{"compound": "orthorhombic AlB2N3", "space_group": "Imm2, orthorhombic", "system": "temperature: 300", "method": "Boltzmann equation in r²SCAN", "r²SCAN-calculated mean κph at room temperature [W/m·K]": 143.0, "lattice thermal conductivity along the least conductive direction at room temperature (BTE, r2SCAN) [W/m·K]": 129.80, "κL,max/κL,min at room temperature (r2SCAN, BTE)": 1.27, "mean relative phonon linewidth at room temperature (BTE, r2SCAN) [%]": 0.22, "ratio of coherence conductivity κc to total lattice thermal conductivity κL at room temperature (BTE with the r2SCAN functional) [%]": 0.16}
{"compound": "orthorhombic Cd3BeS4", "space_group": "Pmn2_1, orthorhombic", "system": "temperature: 300", "method": "Boltzmann equation in r²SCAN", "r²SCAN-calculated mean κph at room temperature [W/m·K]": 5.72, "lattice thermal conductivity along the least conductive direction at room temperature (BTE, r2SCAN) [W/m·K]": 5.00, "κL,max/κL,min at room temperature (r2SCAN, BTE)": 1.24, "mean relative phonon linewidth at room temperature (BTE, r2SCAN) [%]": 1.23, "ratio of coherence conductivity κc to total lattice thermal conductivity κL at room temperature (BTE with the r2SCAN functional) [%]": 1.81}